Simulation summary

[r2SCAN meta-GGA] amorphous Ta65Ni35 (remark: a learned potential made the glass): vibrational entropy at 300 K = 4.49 k_B per atom, zero-point energy = 27.1 meV/atom
[r2SCAN+rVV10] melt-quenched amorphous Si0.8B0.2O0.76N0.76 (remark: a learned potential made the glass): vibrational entropy at 300 K = 1.35 k_B per atom, zero-point energy = 113 meV/atom